Q: What does r²SCAN give for hexagonal GdPtAs [P6_3/mmc, no. 194]?
A: The density is 11.47 g/cm^3, the formation energy with respect to competing phases is -59 meV/atom, the E_coh is 5.55 eV per atom and the N(EF) is 0.19 per eV per atom.

Task: estimate the r²SCAN result for rhombohedral BaGaH5 [R32, no. 155].
Answer: density 3.99 g/cm^3, formation energy with respect to competing phases 12 meV/atom and E_coh 2.69 eV per atom

Q: What does GGA-PBE give for rhombohedral Ce2Fe15Ga2 [R-3m, no. 166]?
A: The density is 8.07 g/cm^3, the formation energy with respect to competing phases is 128 meV/atom, the E_coh is 4.65 eV per atom and the N(EF) is 1.07 per eV per atom.

Q: What does r²SCAN give for monoclinic Y4NiCu3Si4 [Pm, no. 6]?
A: The density is 5.61 g/cm^3, the formation energy with respect to competing phases is 31 meV/atom, the E_coh is 5.02 eV per atom and the N(EF) is 0.30 per eV per atom.

Task: estimate the r²SCAN result for tetragonal YNi4P2 [P4_2/mnm, no. 136].
Answer: density 7.19 g/cm^3, E_coh 5.07 eV per atom and N(EF) 0.72 per eV per atom

Q: What does DFT-LDA give for hexagonal Nb3N4 [P-6m2, no. 187]?
A: The density is 7.75 g/cm^3 and the N(EF) is 0.47 per eV per atom.

Task: estimate the r²SCAN result for hexagonal Zr5AgIn3 [P6_3/mcm, no. 193].
Answer: density 7.64 g/cm^3, formation energy with respect to competing phases 30 meV/atom, E_coh 4.59 eV per atom and N(EF) 0.93 per eV per atom

Task: estimate the r²SCAN result for NaSr3BiO6 [R-3c].
Answer: density 5.84 g/cm^3, formation energy with respect to competing phases -55 meV/atom and E_coh 4.68 eV per atom

Task: estimate the GGA-PBE result for tetragonal Fe6GaAs [P4/mmm, no. 123].
Answer: density 8.43 g/cm^3, formation energy with respect to competing phases 53 meV/atom, E_coh 4.45 eV per atom and N(EF) 0.88 per eV per atom

Task: estimate the r²SCAN result for TiP-type HfAs [P63/mmc].
Answer: density 10.66 g/cm^3 and N(EF) 0.28 per eV per atom

Task: estimate the r²SCAN result for tetragonal EuCuP [I4_1md, no. 109].
Answer: density 7.07 g/cm^3, formation energy with respect to competing phases 28 meV/atom, E_coh 4.15 eV per atom and N(EF) 0.68 per eV per atom

Q: What does r²SCAN+rVV10 give for elpasolite cesium sodium yttrium chloride?
A: The density is 3.25 g/cm^3, the formation energy with respect to competing phases is -30 meV/atom and the E_coh is 4.03 eV per atom.

Task: estimate the r²SCAN result for rhombohedral Mn5Ta2O12 [R-3, no. 148].
Answer: density 6.65 g/cm^3 and E_coh 5.91 eV per atom

Task: estimate the r²SCAN result for tetragonal LuPd2Au [P4/mmm, no. 123].
Answer: density 14.13 g/cm^3, formation energy with respect to competing phases -8 meV/atom, E_coh 4.90 eV per atom and N(EF) 0.16 per eV per atom

Q: What does r²SCAN+rVV10 give for tetragonal Ba5Po3F4 [P4/mmm, no. 123]?
A: The density is 6.53 g/cm^3, the formation energy with respect to competing phases is 23 meV/atom and the E_coh is 4.88 eV per atom.

Task: estimate the r²SCAN result for tetragonal Zr4PtCd [P4/mmm, no. 123].
Answer: density 8.75 g/cm^3, E_coh 5.37 eV per atom and N(EF) 0.746 per eV per atom